Task: estimate the r2SCAN result for Np(PO4)F (space group P21/c).
Answer: vibrational entropy at 50 K 11.9 J/(mol K), vibrational entropy at 100 K 39.9 J/(mol K), vibrational entropy at 200 K 95.2 J/(mol K), vibrational entropy at 298 K 140.0 J/(mol K), vibrational entropy at 600 K 238.0 J/(mol K) and vibrational entropy at 1000 K 320.6 J/(mol K)

Q: What does r²SCAN+rVV10 give for CuHg2GaTe4 (space group I-42m)?
A: The vibrational entropy at 50 K is 84.8 J/(mol K), the vibrational entropy at 100 K is 176.8 J/(mol K), the vibrational entropy at 200 K is 298.4 J/(mol K), the vibrational entropy at 298 K is 374.4 J/(mol K), the vibrational entropy at 600 K is 512.0 J/(mol K) and the vibrational entropy at 1000 K is 613.6 J/(mol K).